Calculated properties

- monoclinic Pb<sub>2</sub>ZnS<sub>2</sub>Se [Cm]: AM05 (remark: doubtful: the cell's symmetry or starting geometry may have kept it from a lower structure) volume of the unit cell (12 atoms) 283.3 Å³
- Ta3W3Li4 [Amm2]: HISS volume of the unit cell 342.1 Å³, number of atoms in the cell 20
- orthorhombic LaRh<sub>2</sub>Al<sub>3</sub> intermetallic [Cmcm]: r²SCAN volume of the unit cell 442.1 Å³, number of formula units Z 4
- orthorhombic MgZn intermetallic [Amm2]: GGA-PBEsol volume of the unit cell 216.6 Å³, number of formula units Z 6